Simulation summary

1. hexagonal InGaSeTe (P-6m2): r2SCAN+D3(BJ) unit-cell volume 240.6 Å³, number of formula units Z 2, volume per atom 30.08 Å³
2. SrPtAl11 (C2/m): r2SCAN unit cell volume 456.6 Å³, number of atoms in the cell 26
3. tetragonal LaSbAs2O8 (I-4): r2SCAN unit cell volume (24 atoms) 305.7 Å³
4. SbGaO2Se (P4mm): HSE06 cell volume 81.87 Å³, number of formula units Z 1